Simulation summary

Formula; Space group; Method; Result
AlCa3N3; P21/c; r2SCAN, harmonic, at constant volume; harmonic heat capacity at 298 K by r2SCAN 137.2 J/(mol K)
IrNbTaTi; F-43m; r2SCAN; "energy above hull 50 meV/atom; cohesive energy 7.07 eV/atom; states at Fermi level 0.74 per eV per atom; unenhanced Sommerfeld coefficient 6.92 mJ/(mol K²); density 13.22 g/cm³; formation energy with spin-orbit coupling -0.536 eV/atom"